| compound | symmetry | system | method | remark | result |
|---|---|---|---|---|---|
| cubic Ni2GaO4 | Fd-3m | neutral vacant Ga site (Va_Ga), Ga-rich regime | r2SCAN+U | - | unrelaxed defect formation energy 8.23 eV; variation of the total magnetic moment -3 μ_B |
| rhombohedral Zr3Ta2C5 | R-3m | neutral vacant Zr site (Va_Zr), 3a site (0, 0, 0), Zr-rich conditions | r2SCAN | - | unrelaxed defect formation energy 6.82 eV; variation of the total magnetic moment 0.0 μ_B |
| tetragonal CuIr2O6 | P42/mnm | neutral vacant Cu site (Va_Cu), Cu-rich regime | r2SCAN | - | unrelaxed defect formation energy 3.39 eV; variation of the total magnetic moment 1.4 μ_B |
| orthorhombic SrSnO3 | Imma | neutral vacant O site (Va_O), 8g position, fractional coordinates 0.25, 0.04, 0.25, O-rich chemical potential | r2SCAN | Another defect let the crystal relax to a form that is 3 meV per atom lower, so the crystal is unstable at 0 K, and these numbers are for the undistorted form | unrelaxed defect formation energy 4.91 eV; variation of the total magnetic moment 0.0 μ_B |
| hexagonal EuPdP | P63/mmc | neutral vacant P site (Va_P), P-rich regime | r2SCAN | - | unrelaxed defect formation energy 3.19 eV; variation of the total magnetic moment 0.7 μ_B |
| hexagonal YInO3 | P63cm | neutral vacant In site (Va_In), In-rich regime | r2SCAN | - | unrelaxed defect formation energy 9.57 eV; variation of the total magnetic moment 1 μ_B |
| monoclinic TlCuPO4 | C2/c | neutral vacant P site (Va_P), P-rich regime | r2SCAN | - | unrelaxed defect formation energy 15.52 eV; variation of the total magnetic moment 1 μ_B |
| BaTiO3 | Amm2 | neutral Ba vacancy, Ba-rich | r2SCAN | - | unrelaxed defect formation energy 10.56 eV |
| tetragonal MgPt5P | P4/mmm | neutral vacant P site (Va_P), P-rich regime | r2SCAN | - | unrelaxed defect formation energy 3.96 eV; variation of the total magnetic moment 0.0 μ_B |
| CrSi2-type NbGe2 | - | neutral vacant Ge site (Va_Ge), Ge-rich regime | r2SCAN | - | unrelaxed defect formation energy 1.94 eV; variation of the total magnetic moment 0.0 μ_B |
| Bi2(SeO3)2(SeO4) | C2/c | neutral O vacancy, site 8f at 0.09 0.01 0.3, O-rich | r2SCAN | - | unrelaxed defect formation energy 1.70 eV; variation of the total magnetic moment 0.0 μ_B |
| orthorhombic Ta2S | Pbcm | neutral vacant S site (Va_S), lattice site 8e, (x, y, z) = (0.41, 0.73, 0.6), at the S-rich chemical potential | r2SCAN | - | unrelaxed defect formation energy 3.48 eV; variation of the total magnetic moment 0.0 μ_B |